Simulation summary

We ran DFT (r2SCAN) on AcCo2As2 (I4/mmm) and found that its theoretical density is 8.86 g/cm³, its signed distance to the hull of all other phases (positive above) is 92 meV/atom, its cohesive energy E_c is 4.45 eV/atom and its Fermi-level density of states is 0.68 per eV per atom.

We ran DFT (r2SCAN) on Zr6TcPb2 (P-62m) and found that its theoretical density is 8.69 g/cm³, its signed distance to the hull of all other phases (positive above) is 24 meV/atom, its cohesive energy E_c is 5.42 eV/atom and its Fermi-level density of states is 1.05 per eV per atom.

We ran DFT (r2SCAN) on LaBiN2 (C2/c) and found that its theoretical density is 8.58 g/cm³ and its cohesive energy E_c is 4.48 eV/atom.

We ran r2SCAN+U on Ac2MnPdO6 (P21/c) and found that its theoretical density is 8.99 g/cm³.

When SmGaSb2 (C2221) is calculated with DFT (r2SCAN), the theoretical density is 7.34 g/cm³, the signed distance to the hull of all other phases (positive above) is 84 meV/atom and the Fermi-level density of states is 0.21 per eV per atom. When SmGaSb2 (C2221) is measured, the density is 7.467 g/cm³ (orthorhombic, single crystal, calculated from lattice parameters, X-ray).

We ran DFT (r2SCAN) on Hf3Ti2Ir3 (P63/mcm) and found that its theoretical density is 14.36 g/cm³, its cohesive energy E_c is 7.13 eV/atom and its Fermi-level density of states is 0.91 per eV per atom.

We ran DFT (r2SCAN) on La2ZrZn9 (R3m) and found that its theoretical density is 7.20 g/cm³, its signed distance to the hull of all other phases (positive above) is 78 meV/atom, its cohesive energy E_c is 2.53 eV/atom and its Fermi-level density of states is 0.55 per eV per atom.

When KZnH3 (Pm-3m) is calculated with DFT (r2SCAN), the theoretical density is 3.22 g/cm³, the signed distance to the hull of all other phases (positive above) is 107 meV/atom, the cohesive energy E_c is 1.99 eV/atom and the Fermi-level density of states is 0.05 per eV per atom.

We ran r2SCAN+rVV10 on KHSeO3 (P-1) and found that its theoretical density is 3.38 g/cm³, its signed distance to the hull of all other phases (positive above) is -26 meV/atom and its cohesive energy E_c is 3.75 eV/atom.

When Li2V5O12 (P1) is calculated with r2SCAN+U, the theoretical density is 2.91 g/cm³ and the signed distance to the hull of all other phases (positive above) is 105 meV/atom.

We ran r2SCAN+rVV10 on LiAuI2 (P3221) and found that its theoretical density is 5.92 g/cm³, its signed distance to the hull of all other phases (positive above) is 42 meV/atom and its cohesive energy E_c is 2.75 eV/atom.

We ran rev-vdW-DF2 on TaMoS4 (P3m1) and found that its theoretical density is 6.01 g/cm³, its signed distance to the hull of all other phases (positive above) is 35 meV/atom and its Fermi-level density of states is 0.22 per eV per atom.